r²SCAN+rVV10 predicts that BiMgO(BO3) (Pbcn, #60) has a volume of 12.6 Å³ per atom.

r²SCAN gives RbAu (Fm-3m, #225) a formation energy of -0.25 eV per atom.

r²SCAN gives neutral V_{Na} (20-fold site) in NaPt3B (P6/mmm, #191) (periodic cell with 30 atoms) a mean outward shift of the defect site's first shell of neighbours of -0.029 Å and a largest shift of a host atom of 0.347 Å.

r²SCAN predicts that GdRh5In4 (P4/m, #83) has a formation energy of -0.60 eV per atom.

r²SCAN predicts that NaCu2F6 (P41) has a largest atomic moment of 1.05 μB, a magnetisation of 0.00 T and a lead of parallel spins over the best other order of -37 meV per magnetic atom.

r²SCAN predicts that CdGa2I8 (P-3) has a density-of-states mass of the electrons of 0.28 mₑ, an electron mass in the lightest direction of 0.28 mₑ, an electron mass in the heaviest direction of 0.30 mₑ, an electrons' distance to the next band at their edge of 0.95 eV, a density-of-states mass of the holes of 5.47 mₑ and a hole mass in the lightest direction of 3.21 mₑ.

an independent-particle absorption spectrum (r²SCAN+D4, shifted to HSE06's gap) predicts that WSBr4 (I4, #79) (gap: HSE06, wavelength: 589, thickness: 500) has a calculated height of the onset of absorption above the band gap of 0.10 eV, a spread of the onset of absorption between polarisations of 0.03 eV, an absorption coefficient at 589 nm of 0.00 per μm, a limiting solar efficiency of a film 500 nm thick of 15.1 %, a refractive index at 589 nm of 2.66 and a birefringence at 589 nm of 0.278.

GGA-PBEsol predicts that TaVO5 (P4/nmm) has a density of 5.63 g/cm³.

r²SCAN predicts that Bi2ThO4Se (P4/mmm, #123) has a formation energy of -2.19 eV per atom.

r²SCAN+U gives CoMnTeO6 (P-421m) (remark: the magnetic order is undecided) a largest atomic moment of 3.21 μB and a magnetisation of 0.37 T.

r²SCAN gives Ge3Sn (P-4m2, #115) a calculated band gap of 0.00 eV.

r²SCAN gives Sr2CuF6 (I4/mmm) a formation energy of -3.37 eV per atom.